DFT results

Formula & Symmetry & Case & Method & Remark & Result & observed \\
\hline
OZn & - & interstitial C diffusion, +4 charge state & DFT-r2SCAN & this method missed its lab check & migration barrier (within the (0 0 1) plane) 1.48 eV & - \\
TiNiIr & P63/mmc & - & PBEsol+SOC & - & plasma energy 3.9 eV; root mean square Fermi speed 0.35 ×10⁶ m/s; coupling weighted logarithmic mean phonon energy 19 meV; coupling weighted root mean square phonon energy 22 meV; lambda times mean square phonon energy 160 meV²; phonon energy below which half of lambda lies 19 meV & - \\
O3S & P2_1/c & (10-1) face, terminated by O over S & r2SCAN+rVV10 & - & surface energy 0.1 J/m² & - \\
AlGeMn & Pnma & at 300 K & DFT-r2SCAN & - & frequency below which heat is carried (50%) 74 cm-1; frequency below which heat is carried (90%) 158 cm-1 & - \\
Y3Ir8Zn & R3m & - & DFT-r2SCAN & - & mean Bader basin volume (Y) 13.8 Å³; mean Bader basin volume (Ir) 19.3 Å³; mean Bader basin volume (Zn) 13.5 Å³ & - \\
monoclinic O2Zr & - & O interstitial adjacent to a Ge dopant on a Zr site & DFT-HSE06 & - & transition level above valence band (+2/+1) 0.89 eV; transition level below conduction band (+2/+1) 4.32 eV; transition level above valence band (+1/0) 1.13 eV; transition level below conduction band (+1/0) 4.08 eV; transition level above valence band (0/-2) 2.52 eV; transition level below conduction band (0/-2) 2.69 eV & - \\
Na3O5Re & P3_121 & - & DFT-r2SCAN & - & refractive indices for light polarised (across c) 1.728; refractive indices for light polarised (along c) 1.741 & - \\
AlIn2P3 & I-4m2 & - & DFT-r2SCAN & signs depend on the cell's orientation & second-harmonic coefficient (d31) 41.7 pm/V & - \\
monoclinic perovskite BiO3Sc & - & self-trapped hole (STH) & DFT-r2SCAN & - & trapping energy 0.54 eV; level above valence band 1.54 eV; distortion energy 1.00 eV & - \\
LiTa3O8 & P21/c & (001) surface, ending in O over O & DFT-r2SCAN & - & outer atoms move out from slab middle (O) 0.02 Å & - \\
As4Fe5Ti3 & Pm & - & DFT-r2SCAN & - & net magnetic moment 0.0 μB per atom & - \\
TiCu4Zn & Pmmm & - & DFT-r2SCAN & - & elastic constant (C44) 85.5 GPa; elastic constant (C55) 28.7 GPa; elastic constant (C66) 94.4 GPa & - \\
O4SnW & Cmmm & - & DFT-HSE06 & - & calculated band gap 1.2 eV & O4SnW (β, P213): band gap = 2.7 eV (approximate) \\
AsRbS2 & Cc & - & DFT-HSE06 & - & calculated band gap 2.8 eV & - \\
ordered Ba0.25Sr0.5Ca0.25Se0.25S0.75 & Pm & - & optB88-vdW & - & hole mass (harmonic mean over directions) 0.496 m_e; energy of mixing from BaSr2CaSe4 and BaSr2CaS4 in the P2/m structure 11.28 meV/atom & - \\
AsTeZr & P4/nmm & - & r2SCAN with the coupling to phonons & relaxed again to a c axis 7% longer than its try's & Sommerfeld coefficient γ in r2SCAN 2.47 mJ/(mol K²) & - \\
CoRh & P4/mmm & (110) face, 9.2 Å film & BEEF-vdW & - & density of states within about 0.2 eV of the Fermi level 1.470 states/eV per atom; spin polarisation near the Fermi level -51.84 %; largest spin moment on one atom 2.077 μB & - \\
C16H18ClNO3 & P-1 & - & r2SCAN+rVV10 & - & electron mass (along a) 2.5 m_e & - \\
Ca2O6ScTa & P2_1/c & hole transport & r2SCAN+SOC & - & Seebeck coefficient at 600 K (doping 1e+18 per cm³) 853 μV/K; Seebeck coefficient at 600 K (doping 1e+19 per cm³) 654 μV/K; Seebeck coefficient at 600 K (doping 1e+20 per cm³) 457 μV/K; Seebeck coefficient at 600 K (doping 1e+21 per cm³) 268 μV/K & - \\
IrV3O9 & C2/c & Ir on V's site, site 4e at 0 0.47 0.25, in the growth that favours it most & r2SCAN with HSE06 band edges & further charges may be stable & formation energy with Fermi level in mid gap 2.80 eV & - \\
AgCl6Cs2Y & Fm-3m & - & r2SCAN+rVV10 shifted to the HSE06 gap & - & onset of direct absorption at 10 per μm 5.81 eV; direct absorption at 589 nm 0.00 per μm; efficiency of an ideal solar cell 0.5 μm thick by direct absorption 0.0 % & - \\
elpasolite F6NaRb2Y & Fm-3m & - & DFT-r2SCAN & - & gap slope with pressure 125 meV/GPa; calculated gap slope with log volume -5.10 eV; calculated least direct gap slope with log volume -5.10 eV; hydrostatic bulk modulus 40.9 GPa & - \\
Ba4LuMn3O12 & R-3m & - & r2SCAN+U & - & magnetisation 0.085 T; spin polarisation at Fermi level 95 % & - \\
Na6NiO4 & Cc & - & r2SCAN+U & - & energy above hull 22 meV/atom; density 3.03 g/cm³ & - \\
Ca2O16Zr7 & R-3 & - & DFT-r2SCAN & - & net magnetic moment 0.0 μB per atom & - \\
ordered In0.2Ga0.8P0.4As0.6 & R3m & +1.2% biaxial strain in the (0001) plane & AM05 & - & calculated smallest direct gap 0.537 eV & - \\
Heusler TiFe2Sn & Fm-3m & - & DFT-PBEsol & - & lowest optical phonon at the zone centre (negative if imaginary) 235.6 cm⁻¹ & - \\
TiNb6In & Amm2 & at 3 GPa & DFT-r2SCAN & - & longest distance from Ti to its first shell of neighbours 3.433 Å; change in volume -1.854 % & - \\
GeMn4S8 & F222 & - & DFT-r2SCAN & - & mean electron effective mass 0.88 electron masses & - \\
O6ScV2 & Cm & - & r2SCAN+U & - & magnetisation 0.097 T & - \\
Eu4NiO12Re2 & R3m & - & r2SCAN+U & - & site moments (Ni) 1.65 μB & - \\
N3SiTi4 & P6_3/mmc & - & DFT-r2SCAN & - & plasma energy in r2SCAN 4.33 eV; resistivity at 300 K of a square wire 8 nm wide in r2SCAN 47.8 μΩ cm; phonon-limited resistivity at 77 K by Ziman's formula 2.96 μΩ cm; Drude lifetime of the electrons at 300 K in r2SCAN 7.1 fs; rise of the phonon-limited resistivity with temperature at 300 K in r2SCAN 0.439 % per K; ratio of the highest to the lowest resistivity by direction in r2SCAN 1.10 & - \\